Simulation summary

* tetragonal scandium tantalum ruthenium boride (Sc₂TaRu₅B₂) in P4/mbm: r2SCAN unit-cell volume (Z = 2) 271.4 Å³, volume per atom 13.57 Å³
* CaSc4Ga5 in P4/mmm: r2SCAN unit-cell volume (Z = 1) 196.4 Å³
* orthorhombic intermetallic Ta₅Mo₆Fe in Immm: r2SCAN unit-cell volume 389.5 Å³, number of formula units Z 2
* Heusler YPd₂Pb in Fm3̄m: r2SCAN unit-cell volume 320.3 Å³, number of atoms in the cell 16